Computed values

* Nb3Ti–a-HfSiO4 interface: r2SCAN with HSE06 band edges (remark: a learned potential made the glass; doubtful) hole barrier 4.804 eV
* 1L-BiOBr/cobalt(0001): r2SCAN+rVV10 with HSE06 band edges (remark: this method failed a lab check: a barrier's change between two contacts, against spectra) hole barrier 3.517 eV
* crystalline Zr3TiN4–a-Al2O3 interface, interfacial oxygen 7 nm⁻²: r2SCAN with HSE06 band edges (remark: a learned potential made the glass; doubtful) hole barrier 3.103 eV
* crystalline MgTa–a-Al2O3 interface, interfacial oxygen 7 nm⁻²: r2SCAN with HSE06 band edges (remark: a learned potential made the glass; doubtful) hole barrier 5.051 eV
* lanthanum–a-ZrO2 interface: r2SCAN with HSE06 band edges (remark: a learned potential made the glass; doubtful) hole barrier 4.342 eV
* titanium aluminide deposited on InGaAs2(110): r2SCAN with HSE06 band edges (remark: this method failed a lab check: a barrier's change between two contacts on one III–V crystal; this method failed a lab check: a barrier's change between two nitrides or other such compounds on Si or Ge) hole barrier 0.63 eV
* Rh3Cr–a-ZrO2 interface: r2SCAN with HSE06 band edges (remark: a learned potential made the glass; doubtful) hole barrier 3.37 eV
* amorphous Ga1O1.29N0.14 on 4H-SiC: r2SCAN with hybrid band edges (remark: a learned potential made the glass) hole barrier 2.182 eV
* Mo3Ti–a-ZrO2 interface: r2SCAN with HSE06 band edges (remark: a learned potential made the glass; doubtful) hole barrier 3.92 eV
* In3Si–a-HfO2 interface: r2SCAN with HSE06 band edges (remark: a learned potential made the glass; doubtful) hole barrier 3.905 eV
* β-Si3N4 on Si(111): r2SCAN with dielectric-dependent hybrid r2SCAN band edges (remark: this method missed its lab check) hole barrier 1.99 eV, photoemission threshold 5.12 eV; vs experiment: the interface of Si with Si3N4 (amorphous): valence band offset 1.5 eV (Si's edge is the higher, film, high-field injection and XPS)
* largely disordered LuMo–a-Al2O3 interface, interfacial oxygen 2 nm⁻²: r2SCAN with HSE06 band edges (remark: a learned potential made the glass; doubtful) hole barrier 5.228 eV
* crystalline NbScN2–a-Al2O3 interface, interfacial oxygen 2 nm⁻²: r2SCAN with HSE06 band edges (remark: a learned potential made the glass; doubtful) hole barrier 3.886 eV
* 1L-BiOBr/gold(100): r2SCAN+rVV10 with HSE06 band edges (remark: this method failed a lab check: a barrier's change between two contacts, against spectra) hole barrier 3.31 eV
* a-Si0.6Hf0.4O1.22N0.52/4H-SiC stack: r2SCAN with hybrid band edges (remark: a learned potential made the glass) hole barrier 1.403 eV
* amorphous Y0.6Si0.4O1.7 on 4H-SiC: r2SCAN with hybrid band edges (remark: a learned potential made the glass) hole barrier 2.441 eV